## CuNiSrSi (space group P63mc), uniaxially strained by -0.8% along [11-20]
DFT-PBEsol results
density of states within about 0.2 eV of the Fermi level: 0.441 states/eV per atom
energy relative to the unstrained cell: 0.503 meV/atom
uniaxial stress, positive in tension: -1.230 GPa

## CaNbF7 (space group P21/m), at 300 K
DFT-r2SCAN results
lattice thermal conductivity within one 100 nm grain (a): 1.2 W/(m K)
lattice thermal conductivity within one 100 nm grain (b): 1.1 W/(m K)
lattice thermal conductivity within one 100 nm grain (c): 1.2 W/(m K)